Simulation summary

Crystal  Symmetry  Theory  Result
tetragonal Ga1 In1 S2  #140  HSE06  unit-cell volume 371.3 Å³; number of formula units Z 4
TiNb3Co7Al  R3m  PET-OMat-S (machine-learned potential)  unit-cell volume (hexagonal axes, 36 atoms) 465.2 Å³
tetragonal Cu5 Ta1  #123  r2SCAN  unit-cell volume (6 atoms) 75.57 Å³
tetragonal Bi4 La2 Mg1  #115  r2SCAN+rVV10  unit-cell volume (Z = 1) 228.1 Å³
monoclinic Cd1 Mg2 S2 Te1  #8  r2SCAN  unit-cell volume (Z = 2) 254.4 Å³; volume per atom 21.20 Å³
CdSi  Cmcm  r2SCAN+SOC  unit-cell volume (Z = 4) 179.0 Å³; volume per atom 22.38 Å³
olivine-type CaYGaO4  -  HSEsol  unit-cell volume (28 atoms) 383.9 Å³
monoclinic As1 In2 S2 Sb1 Sn2  #6  PBEsol  unit-cell volume (Z = 1) 224.7 Å³
orthorhombic S3 Se1 Te1 Zn5  #44  LAK  unit-cell volume 455.4 Å³; number of formula units Z 2; volume per atom 22.77 Å³
hexagonal Br3 Cs1 Mg1  #194  PET-OMat-S (machine-learned potential)  unit-cell volume 351.2 Å³; number of atoms in the cell 10
monoclinic Br1 C1 Y1  #12  optB86b-vdW  unit-cell volume (12 atoms) 256.6 Å³
Cu  -  PBE  unit-cell volume (4 atoms) 47.58 Å³
orthorhombic Ge3 Ir1 Li1 Mn7  #44  r2SCAN  unit-cell volume (24 atoms) 336.0 Å³
orthorhombic Cu1 Na1 Te1  #62  r2SCAN+rVV10  unit-cell volume 256.8 Å³; number of atoms in the cell 12; volume per atom 21.40 Å³
monoclinic C2H10BN  #14  r2SCAN+D3(BJ)  unit-cell volume 455.5 Å³; number of formula units Z 4
SrPtZn  P63/mmc  r2SCAN  unit-cell volume (Z = 2) 140.8 Å³